Computed values

crystal  symmetry  observed  theory  Cv (T = 50 K) [J/(mol K)]  Cv (T = 100 K) [J/(mol K)]  Cv (T = 200 K) [J/(mol K)]  Cv (T = 298 K) [J/(mol K)]  Cv (T = 600 K) [J/(mol K)]  Cv (T = 1000 K) [J/(mol K)]
Na3Li3Cr2F12 garnet  -  -  r2SCAN+U  64  184  334  406  472  488
monoclinic MgGeB2O6  C2/c  -  r2SCAN  7  35  98  144  210  233
orthorhombic Y2MoO5  Pnma  -  r2SCAN+U  14.4  54.4  121.6  155.2  186.4  194.4
Li2WO3(TeO3)  P21/c  -  r2SCAN  31  77  148  186  228  241
tavorite vanadium fluorophosphate (V(PO4)F)  -  -  r2SCAN+U  12.6  41.3  87.5  115.5  152.6  165.2
MnP-type molybdenum monoarsenide (MoAs)  -  -  r2SCAN  9.6  27.6  42.2  46.2  49.0  49.6
γ-palladium chloride (PdCl2)  -  PdCl2 (phase not stated): heat capacity = 75.3 J/(mol K) (298.15 K)  r2SCAN+rVV10  21.0  41.7  61.8  68.4  73.2  74.1
YTiSi2O7  C2  -  r2SCAN+U  20  66  139  184  241  261
Be2GeSiN4  I-4  -  r2SCAN  3.2  19.2  64.8  108.0  167.2  186.4
monoclinic NaZn(CO3)(OH)  Pc  -  r2SCAN  27.2  64.8  103.2  125.6  162.4  180.0
B-type Sc2O3  C2/m  Sc2O3 (cubic, Ia-3): heat capacity = 94 J/(mol K)  r2SCAN  7.5  30.5  72.5  94.5  115.5  121.5
rhombohedral Ba3LaBiS6  R-3c  -  r2SCAN+rVV10  106  192  248  262  271  273